DFT results

## CoTi2S4 [C2/m, no. 12]
MACE-MPA-0 (machine-learned potential) results
volume of the unit cell (14 atoms): 222.8 Å³

## 3R beta-CuCNS [R3m, no. 160]
MACE-MPA-0 (machine-learned potential) results
unit cell volume (hexagonal axes): 215.3 Å³
number of atoms in the cell: 12

## YScAl [P-62m, no. 189]
r²SCAN results
cell volume: 224.9 Å³
number of formula units Z: 3

## Y3AgAuIn [I4/mmm, no. 139]
r²SCAN results
unit-cell volume (Z = 4): 586.6 Å³

## HfIr6Ga5 [Immm]
r²SCAN results
unit cell volume (Z = 2): 346.8 Å³

## Sc2Zn2Si [C2/m, no. 12]
GGA-PBEsol results
unit-cell volume: 164.8 Å³
number of atoms in the cell: 10
volume per atom: 16.48 Å³

## NiCr2S4 [C2/m, no. 12]
r²SCAN results
conventional cell volume (14 atoms): 225.7 Å³

## Ca4ScSe5 [I4/mmm, no. 139]
r2SCAN+rVV10 results
cell volume (Z = 2): 488.8 Å³

## Pt3Cd3ZnSn [Pmm2, no. 25]
PET-OMat-S (machine-learned potential) results
unit-cell volume (Z = 1): 146.4 Å³
volume per atom: 18.30 Å³

## LiCu4Zn4 [I4/mmm, no. 139]
GGA-PBEsol results
unit-cell volume (18 atoms): 221.9 Å³

## Fe6Ga [C2/m]
GGA-PBEsol results
conventional cell volume (Z = 2): 160.0 Å³

## Ga4PN3 [P-43m]
LDA results
unit-cell volume (Z = 1): 104.0 Å³
volume per atom: 13.00 Å³

## Rb3KCu2Sb2 [Pm, no. 6]
PET-MAD-S 1.6+D3(BJ) (machine-learned potential) results
remark: doubtful: it relaxed to a cell whose proportions differ from the given one's by over 8%
unit cell volume: 270.4 Å³
number of formula units Z: 1

## AgAl4 [I4/m]
MACE-MPA-0 (machine-learned potential) results
cell volume V: 167.9 Å³
number of formula units Z: 2
volume per atom: 16.79 Å³

## CaNd2Te4 [R-3m, no. 166]
GGA-PBE results
unit-cell volume (hexagonal axes, Z = 3): 794.2 Å³

## Ag2MgHgAs2S6 [P1, no. 1]
PET-OMat-S (machine-learned potential) results
unit cell volume (12 atoms): 277.8 Å³